Computed values

Formula, Symmetry, Theory, Remark, Result
Ti6PdPb, Pm-3, mBEEF, -, unit-cell volume (Z = 1) 135.5 Å³; volume per atom 16.94 Å³
Ge2ScGaTe5, R3m, rev-vdW-DF2, -, "volume of the conventional unit cell (hexagonal axes, 27 atoms) 761.4 Å³; volume per atom 28.20 Å³"
cubic yttrium oxide, Ia-3, r²SCAN, -, unit-cell volume 1193 Å³; number of formula units Z 16; volume per atom 14.91 Å³
La12Ru36Si23N, P-6m2, r²SCAN, -, cell volume (Z = 1) 1189 Å³
Cu2In2Te3S, C2, HSE, -, unit cell volume 447.3 Å³; number of atoms in the cell 16
Cs5GaAs2, R-3m, r2SCAN+rVV10, -, unit cell volume (hexagonal axes) 1611 Å³; number of formula units Z 3
Ca3Ag2Si, P4/mmm, MACE-MPA-0 (machine-learned potential), -, cell volume (6 atoms) 148.5 Å³; volume per atom 24.75 Å³
Li2FeO3, C2/m, r2SCAN+U, -, volume of the unit cell (12 atoms) 99.96 Å³; volume per atom 8.330 Å³
Nb5ZnSb2, I4/mcm, r²SCAN, -, unit cell volume 582.1 Å³; number of formula units Z 4
Nb16Co16AlGe12Si3, I-43m, r²SCAN, -, unit-cell volume (Z = 2) 1452 Å³; volume per atom 15.12 Å³
RbCrSe2, R3m, HSE, -, volume of the unit cell (hexagonal axes) 298.6 Å³; number of formula units Z 3
NaAgS, P4/nmm, mBEEF, doubtful: the cell isn't fully relaxed, unit cell volume (6 atoms) 118.0 Å³; volume per atom 19.66 Å³
Sr7Cu16MgO24, P1, r2SCAN+U, -, unit cell volume (48 atoms) 622.6 Å³; volume per atom 12.97 Å³
NbV3Ru4, P4/mmm, r²SCAN, -, conventional cell volume (8 atoms) 112.2 Å³
wurtzite mercury sulfide, P63mc, CHGNet 0.3.0 (machine-learned potential), -, unit cell volume (4 atoms) 108.0 Å³; volume per atom 26.99 Å³
SrGaNO2, P4/mmm, PET-OMat-S (machine-learned potential), -, volume of the conventional unit cell 64.40 Å³; number of atoms in the cell 5
Ti6BSb2, P-62m, rev-vdW-DF2, -, conventional cell volume 148.9 Å³; number of atoms in the cell 9; volume per atom 16.55 Å³
Li3UO4, I4/mmm, r²SCAN, -, conventional cell volume 167.0 Å³; number of atoms in the cell 16
La2YAu2Zn2Si4, Immm, r²SCAN, -, cell volume (Z = 2) 449.7 Å³
rhenium triiodide, P21/m, r2SCAN+rVV10, -, unit-cell volume (Z = 6) 879.4 Å³
CaMgTe2, R-3m, r2SCAN+rVV10, -, "unit cell volume (hexagonal axes, Z = 3) 346.9 Å³; volume per atom 28.91 Å³"
Cu7AgP4, P-43m, r²SCAN, -, unit cell volume 169.2 Å³; number of atoms in the cell 12
LiCo2IO6, R3, HSE, -, "unit cell volume (hexagonal axes, 30 atoms) 292.5 Å³"
Ba3CaAs2F2, P-1, HSE06+D3, -, unit cell volume 425.9 Å³; number of formula units Z 2